Simulation summary

r2SCAN+U run on triclinic Ni₈Li₃Si₄O₂₀ (space group P1̄, triclinic) finished: unit cell volume = 317.8 Å³, number of formula units Z = 1
PET-OMAD-S+D3(BJ) (machine-learned potential) run on Li2ZrI6 (space group R-3) finished: unit cell volume (hexagonal axes, 27 atoms) = 804.8 Å³